1. Ag₃ZrSe₄ (No. 25): PBEsol crystal density 5.903 g/cm^3, mean NN distance 2.531 Å
2. Ba3SrLa8F32 (Cm), no spin: PBE0 volume per atom 16.1 Å^3/atom
3. LaMg2Pd (Cmcm): r²SCAN mean Bader charge on lanthanum atoms 1.16 e, mean Bader charge on magnesium atoms 0.93 e, mean Bader charge on palladium atoms -3.03 e
4. PdAuCu₃ (No. 15), [010], [100] shear strain component = +1.5%: EAM (force field) energy difference ΔE with respect to the unstrained lattice 0.408 meV per atom, stress in shear 0.642 GPa
5. IrPt2 (P-3m1): PET-OMAD-S (machine-learned potential) (remark: without LO-TO splitting) maximum zone-center phonon frequency (no LO-TO splitting) 169 cm^-1
6. Ni₆SbAs (No. 123): r²SCAN Re εr at 633 nm wavelength -11, absorptive part ε2 of the complex permittivity for 633 nm light 22
7. SrAu4GaAl8 (P4mm): r²SCAN (remark: metallic, and in good metals electrons carry most of the heat) bulk modulus divided by modulus of rigidity 2.25, vl 4.68 km/s, transverse acoustic velocity 2.47 km/s, average elastic wave velocity vm 2.76 km/s, Debye temperature θD 308 K, lower limit of lattice thermal conductivity 0.75 W/m·K
8. MnGeO₂ (No. 4): r2SCAN+U+rVV10 m* of holes at 4° from the a-axis 1.2 mₑ, m*h,b 1.3 mₑ, mh at 4° to the (001) plane normal 3.6 mₑ
9. La2Au6Tl (P-3m1): PET-MAD-S 1.6 (machine-learned potential) (remark: without LO-TO splitting) maximum zone-center phonon frequency (no LO-TO splitting) 137 cm^-1
10. Ca₈GaAl₂ (No. 12): r²SCAN gallium electric field gradient (Vzz) 2.75 ×10²¹ V/m², modulus of the gallium nuclear quadrupole coupling e²Qq/h 11.4 MHz, highest-frequency Ga NQR line 5.70 MHz, aluminum electric field gradient (Vzz) -1.30 ×10²¹ V/m², asymmetry parameter of the electric field gradient at Al 0.68
11. Hf₂RhPt₃ (No. 99): r²SCAN density of states within about 0.2 eV of the Fermi energy 0.712 states/eV per atom
12. Fe₅CoGaGe (No. 25): r²SCAN maximum magnetic moment on an individual atom 2.78 μ_B, μ0M 1.71 T, magnitude of the spin polarisation P at the Fermi energy 30 %, energy of the lowest non-ferromagnetic order relative to the ferromagnetic state 65.9 meV per magnetic atom